When cubic Cu$_7$Ag in Fm$\bar{3}$m, no. 225 is calculated with HSE06, the D(E) averaged from about 0.2 eV below to about 0.2 eV above E$_F$ is 0.245 states/eV per atom.

We ran PET-OMat-S (machine-learned potential) on hexagonal Ir$_2$B$_3$ in P6$_3$/mmc, no. 194 (remark: without LO-TO splitting) and found that its ω$_{max}$(Γ) is 638 1/cm.

We ran r²SCAN+rVV10 on Ba2BiSnS5 in Cmc21 and found that its calculated E$_g$ (with SOC) is 0.00 eV.

We ran SevenNet-0 (machine-learned potential) on cubic FeMnRb$_2$C$_6$N$_6$ in Fm$\bar{3}$m, no. 225 and found that its shear modulus (VRH average) is 9.21 GPa, its aggregate Young's modulus Y (VRH) is 26.57 GPa, its C$_{11}$ is 111.8 GPa, its C$_{12}$ is 59.62 GPa, its C$_{44}$ is 3.76 GPa and its Poisson's ratio (Voigt–Reuss–Hill average) is 0.443.

When triclinic VCr$_3$Te$_8$ in P$\bar{1}$, no. 2 is calculated with r²SCAN+rVV10, the μ$_{0M}$ is 0.32 T and the DOS spin polarization at E$_F$ is 27 %.

We ran r²SCAN on orthorhombic AuF$_2$ in Immm, no. 71 and found that its enthalpy of formation is -0.9 eV per atom.

We ran r²SCAN+rVV10 on Tl4Er3ScS8 in R-3m and found that its V$_{zz}$(Sc) is 0.27 ×10²¹ V/m², its asymmetry parameter η of the Sc EFG tensor is 0.00, its magnitude of e²qQ/h at the Sc site is 1.45 MHz and its position of the highest-frequency peak in the scandium NQR spectrum is 0.311 MHz.

When KSbO3 in R-3 is calculated with HSE06, the calculated direct gap E$_g$^dir is 4.84 eV, the calculated E$_g$ (with SOC) is 4.64 eV and the calculated direct band gap with SOC is 4.83 eV.

When tetragonal Al$_5$Ag in P4/mmm, no. 123 is calculated with r²SCAN, the Fermi-level density of states is 0.35 per eV per atom.

We ran r²SCAN on monoclinic BaNaBO$_3$ in C2/m, no. 12 and found that its bulk modulus B is 73 GPa.

We ran vdW-DF3-opt1 on trigonal TiHf$_4$SSe$_9$ in P3m1, no. 156 and found that its enthalpy of formation is -1.3 eV per atom.

We ran HSE06 on BaMgMn2O6 in P-31m and found that its calculated electronic band gap is 4.0 eV.

We ran r²SCAN on monoclinic Pu$_3$CrTl$_2$O$_{12}$ in C2/m, no. 12 and found that its Cr magnetic moment is 2.13 Bohr magnetons.

We ran r²SCAN+rVV10 on Rb3LiU3Se8 in R-3m and found that its calculated direct gap E$_g$^dir is 0.61 eV and its calculated E$_g$ (with SOC) is 0.41 eV.

We ran r²SCAN on tetragonal Al$_3$Ti$_5$Ba in P4/nmm, no. 129 and found that its enthalpy of formation is -0.2 eV per atom.

We ran r²SCAN on monoclinic TaScO$_4$ in C2/c, no. 15 and found that its mean distance between the scandium site and the 8 closest atoms is 2.243 angstrom.